Computed values

1. GaInCu$_{2}$Se$_{4}$ [I-4]: GW (G₀W₀@r2SCAN) quasiparticle renormalization factor Z at the VBM 0.66, quasi-particle pole strength at the conduction band bottom 0.73